First-principles data

YAu4Ga2Al (space group R-3m) by DFT-r2SCAN => Y 4d projected DOS at the Fermi level (states/eV per Y atom) 0.67, Au 5d projected DOS at the Fermi level (states/eV per Au atom) 0.086, Ga 4s projected DOS at the Fermi level (states/eV per Ga atom) 0.054, Ga 4p projected DOS at the Fermi level (states/eV per Ga atom) 0.40, Al 3p projected DOS at the Fermi level (states/eV per Al atom) 0.29
orthorhombic PtAu$_{14}$Sn (space group No. 38) by DFT-r2SCAN => Pt 5d projected DOS at the Fermi level (states/eV per Pt atom) 0.50, Au 5d projected DOS at the Fermi level (states/eV per Au atom) 0.11, Sn 5s projected DOS at the Fermi level (states/eV per Sn atom) 0.10, Sn 5p projected DOS at the Fermi level (states/eV per Sn atom) 0.59
tetragonal BaMgRhIn$_2$ (space group No. 123) by DFT-r2SCAN => Ba 5d projected DOS at the Fermi level (states/eV per Ba atom) 0.89, Rh 4d projected DOS at the Fermi level (states/eV per Rh atom) 0.51, In 5s projected DOS at the Fermi level (states/eV per In atom) 0.018, In 5p projected DOS at the Fermi level (states/eV per In atom) 0.39
rhombohedral FeCu$_6$Zn$_{12}$ (space group No. 148) by DFT-r2SCAN => Fe 3d projected DOS at the Fermi level (states/eV per Fe atom) 1.18, Cu 3d projected DOS at the Fermi level (states/eV per Cu atom) 0.072, Zn 3d projected DOS at the Fermi level (states/eV per Zn atom) 0.006
Ca2GaBi2 (space group Cmc21) by r²SCAN+rVV10 => Ca 3d projected DOS at the Fermi level (states/eV per Ca atom) 0.095, Ga 4s projected DOS at the Fermi level (states/eV per Ga atom) 0.14, Ga 4p projected DOS at the Fermi level (states/eV per Ga atom) 0.098, Bi 6s projected DOS at the Fermi level (states/eV per Bi atom) 0.015, Bi 6p projected DOS at the Fermi level (states/eV per Bi atom) 0.097
orthorhombic Fe$_6$BC (space group No. 26) by DFT-r2SCAN => Fe 3d projected DOS at the Fermi level (states/eV per Fe atom) 0.60, B 2p projected DOS at the Fermi level (states/eV per B atom) 0.15, C 2p projected DOS at the Fermi level (states/eV per C atom) 0.18
monoclinic Pt$_2$Ag$_8$Au (space group No. 12) by DFT-r2SCAN => Pt 5d projected DOS at the Fermi level (states/eV per Pt atom) 0.44, Ag 4d projected DOS at the Fermi level (states/eV per Ag atom) 0.050, Au 5d projected DOS at the Fermi level (states/eV per Au atom) 0.053
tetragonal Pd$_5$GeSi (space group No. 123) by DFT-r2SCAN => Pd 4d projected DOS at the Fermi level (states/eV per Pd atom) 0.086, Ge 4s projected DOS at the Fermi level (states/eV per Ge atom) 0.042, Ge 4p projected DOS at the Fermi level (states/eV per Ge atom) 0.24, Si 3p projected DOS at the Fermi level (states/eV per Si atom) 0.18
tetragonal HfCrGa₅ (space group P4/mmm, no. 123) by DFT-r2SCAN => Hf 5d projected DOS at the Fermi level (states/eV per Hf atom) 0.43, Cr 3d projected DOS at the Fermi level (states/eV per Cr atom) 0.59, Ga 4s projected DOS at the Fermi level (states/eV per Ga atom) 0.034, Ga 4p projected DOS at the Fermi level (states/eV per Ga atom) 0.18
La2Ir4Sn3Sb (space group P-4m2) by DFT-r2SCAN => La 5d projected DOS at the Fermi level (states/eV per La atom) 0.54, La 4f projected DOS at the Fermi level (states/eV per La atom) 0.064, Ir 5d projected DOS at the Fermi level (states/eV per Ir atom) 0.30, Sn 5s projected DOS at the Fermi level (states/eV per Sn atom) 0.028, Sn 5p projected DOS at the Fermi level (states/eV per Sn atom) 0.29, Sb 5s projected DOS at the Fermi level (states/eV per Sb atom) 0.010
rhombohedral Mn$_2$(PO$_4$)$_3$ (space group No. 148) by r²SCAN+U => Mn 3d projected DOS at the Fermi level (states/eV per Mn atom) 0.10, P 3p projected DOS at the Fermi level (states/eV per P atom) 0.005, O 2p projected DOS at the Fermi level (states/eV per O atom) 0.59
monoclinic V$_4$WRh (space group No. 12) by DFT-r2SCAN => V 3d projected DOS at the Fermi level (states/eV per V atom) 0.63, W 5d projected DOS at the Fermi level (states/eV per W atom) 0.23, Rh 4d projected DOS at the Fermi level (states/eV per Rh atom) 0.30
rhombohedral GdThAs$_2$ (space group No. 166) by r²SCAN+rVV10 => Gd 5d projected DOS at the Fermi level (states/eV per Gd atom) 0.46, Gd 4f projected DOS at the Fermi level (states/eV per Gd atom) 0.056, Th 6d projected DOS at the Fermi level (states/eV per Th atom) 0.51, Th 5f projected DOS at the Fermi level (states/eV per Th atom) 0.27, As 4s projected DOS at the Fermi level (states/eV per As atom) 0.003, As 4p projected DOS at the Fermi level (states/eV per As atom) 0.083
Y5S6 (space group C2/m) by DFT-r2SCAN => Y 4d projected DOS at the Fermi level (states/eV per Y atom) 0.67, S 3p projected DOS at the Fermi level (states/eV per S atom) 0.071
cubic SrMn$_7$O$_{12}$ by r²SCAN+U => Sr 4d projected DOS at the Fermi level (states/eV per Sr atom) 0.006, Mn 3d projected DOS at the Fermi level (states/eV per Mn atom) 0.18, O 2p projected DOS at the Fermi level (states/eV per O atom) 0.083
Sc8As3SeS4 (space group R-3m) by DFT-r2SCAN => Sc 3d projected DOS at the Fermi level (states/eV per Sc atom) 0.75, As 4s projected DOS at the Fermi level (states/eV per As atom) 0.003, As 4p projected DOS at the Fermi level (states/eV per As atom) 0.081, Se 4p projected DOS at the Fermi level (states/eV per Se atom) 0.090, S 3p projected DOS at the Fermi level (states/eV per S atom) 0.052
AgSnGeS4 (space group Imma) by DFT-r2SCAN => Ag 4d projected DOS at the Fermi level (states/eV per Ag atom) 0.10, Sn 5s projected DOS at the Fermi level (states/eV per Sn atom) 0.045, Sn 5p projected DOS at the Fermi level (states/eV per Sn atom) 0.033, Ge 4s projected DOS at the Fermi level (states/eV per Ge atom) 0.79, Ge 4p projected DOS at the Fermi level (states/eV per Ge atom) 0.025, S 3p projected DOS at the Fermi level (states/eV per S atom) 0.42
MgCuGa (space group Imma) by DFT-r2SCAN => Cu 3d projected DOS at the Fermi level (states/eV per Cu atom) 0.080, Ga 4s projected DOS at the Fermi level (states/eV per Ga atom) 0.098, Ga 4p projected DOS at the Fermi level (states/eV per Ga atom) 0.30
orthorhombic FeRuIr$_4$ (space group No. 36) by DFT-r2SCAN => Fe 3d projected DOS at the Fermi level (states/eV per Fe atom) 0.55, Ru 4d projected DOS at the Fermi level (states/eV per Ru atom) 0.91, Ir 5d projected DOS at the Fermi level (states/eV per Ir atom) 0.83
tetragonal Ti$_2$MnCoIr$_2$Ga$_2$ (space group No. 115) by DFT-r2SCAN => Ti 3d projected DOS at the Fermi level (states/eV per Ti atom) 0.41, Mn 3d projected DOS at the Fermi level (states/eV per Mn atom) 0.60, Co 3d projected DOS at the Fermi level (states/eV per Co atom) 0.16, Ir 5d projected DOS at the Fermi level (states/eV per Ir atom) 0.18, Ga 4s projected DOS at the Fermi level (states/eV per Ga atom) 0.016, Ga 4p projected DOS at the Fermi level (states/eV per Ga atom) 0.13
tetragonal Ca$_2$RhSn$_8$ (space group No. 123) by DFT-r2SCAN => Ca 3d projected DOS at the Fermi level (states/eV per Ca atom) 0.17, Rh 4d projected DOS at the Fermi level (states/eV per Rh atom) 0.24, Sn 5s projected DOS at the Fermi level (states/eV per Sn atom) 0.048, Sn 5p projected DOS at the Fermi level (states/eV per Sn atom) 0.21
Nb3Rh4Zn (space group Pmma) by DFT-r2SCAN => Nb 4d projected DOS at the Fermi level (states/eV per Nb atom) 0.82, Rh 4d projected DOS at the Fermi level (states/eV per Rh atom) 0.36, Zn 3d projected DOS at the Fermi level (states/eV per Zn atom) 0.015
tetragonal LaAuIn$_2$ (space group No. 139) by DFT-r2SCAN => La 5d projected DOS at the Fermi level (states/eV per La atom) 0.57, La 4f projected DOS at the Fermi level (states/eV per La atom) 0.11, Au 5d projected DOS at the Fermi level (states/eV per Au atom) 0.070, In 5s projected DOS at the Fermi level (states/eV per In atom) 0.085, In 5p projected DOS at the Fermi level (states/eV per In atom) 0.42
tetragonal BaNbRuAs$_2$ (space group No. 119) by DFT-r2SCAN => Ba 5d projected DOS at the Fermi level (states/eV per Ba atom) 0.23, Nb 4d projected DOS at the Fermi level (states/eV per Nb atom) 0.91, Ru 4d projected DOS at the Fermi level (states/eV per Ru atom) 0.92, As 4s projected DOS at the Fermi level (states/eV per As atom) 0.017, As 4p projected DOS at the Fermi level (states/eV per As atom) 0.18
monoclinic Co$_2$Ni$_2$Pt$_5$ (space group No. 12) by DFT-r2SCAN => Co 3d projected DOS at the Fermi level (states/eV per Co atom) 1.02, Ni 3d projected DOS at the Fermi level (states/eV per Ni atom) 1.08, Pt 5d projected DOS at the Fermi level (states/eV per Pt atom) 0.46
tetragonal Fr$_2$EuF$_4$ (space group No. 139) by DFT-r2SCAN => Eu 5d projected DOS at the Fermi level (states/eV per Eu atom) 0.003, Eu 4f projected DOS at the Fermi level (states/eV per Eu atom) 2.66, F 2p projected DOS at the Fermi level (states/eV per F atom) 0.009
monoclinic CoTi$_4$S$_8$ (space group No. 12) by DFT-r2SCAN => Co 3d projected DOS at the Fermi level (states/eV per Co atom) 0.26, Ti 3d projected DOS at the Fermi level (states/eV per Ti atom) 0.72, S 3p projected DOS at the Fermi level (states/eV per S atom) 0.073
monoclinic Nb$_6$Ru$_5$Pt (space group No. 12) by DFT-r2SCAN => Nb 4d projected DOS at the Fermi level (states/eV per Nb atom) 0.80, Ru 4d projected DOS at the Fermi level (states/eV per Ru atom) 0.52, Pt 5d projected DOS at the Fermi level (states/eV per Pt atom) 0.23
hexagonal HfZr$_5$ (space group No. 191) by DFT-r2SCAN => Hf 5d projected DOS at the Fermi level (states/eV per Hf atom) 0.61, Zr 4d projected DOS at the Fermi level (states/eV per Zr atom) 0.66
monoclinic Ac$_4$RhPtBr$_2$ (space group No. 10) by r²SCAN+rVV10 => Ac 6d projected DOS at the Fermi level (states/eV per Ac atom) 0.68, Ac 5f projected DOS at the Fermi level (states/eV per Ac atom) 0.11, Rh 4d projected DOS at the Fermi level (states/eV per Rh atom) 0.063, Pt 5d projected DOS at the Fermi level (states/eV per Pt atom) 0.040, Br 4p projected DOS at the Fermi level (states/eV per Br atom) 0.036
tetragonal Ti$_8$Nb$_2$CrSb$_5$ (space group No. 97) by DFT-r2SCAN => Ti 3d projected DOS at the Fermi level (states/eV per Ti atom) 1.09, Nb 4d projected DOS at the Fermi level (states/eV per Nb atom) 0.89, Cr 3d projected DOS at the Fermi level (states/eV per Cr atom) 0.88, Sb 5s projected DOS at the Fermi level (states/eV per Sb atom) 0.012, Sb 5p projected DOS at the Fermi level (states/eV per Sb atom) 0.092
trigonal Ta$_2$MoTe$_2$S$_4$ (space group No. 156) by r²SCAN+rVV10 => Ta 5d projected DOS at the Fermi level (states/eV per Ta atom) 1.36, Mo 4d projected DOS at the Fermi level (states/eV per Mo atom) 0.65, Te 5s projected DOS at the Fermi level (states/eV per Te atom) 0.002, Te 5p projected DOS at the Fermi level (states/eV per Te atom) 0.46, S 3p projected DOS at the Fermi level (states/eV per S atom) 0.16